Calculated properties

We ran vdW-DF-C09 on Pb2GeSiO8 (C2/m) and found that its unit cell volume is 276.2 Å³ and its number of formula units Z is 2.

We ran HSE06 on CdBaTe2 (C2/c, monoclinic) and found that its unit cell volume is 2486 Å³ and its number of atoms in the cell is 64.

When FeCo3 (Pm-3m, cubic) is calculated with PBEsol, the unit cell volume (Z = 1) is 42.48 Å³.

We ran LDA on Hg4CdSeTe4 (Imm2, orthorhombic) and found that its unit cell volume is 646.2 Å³ and its number of atoms in the cell is 20.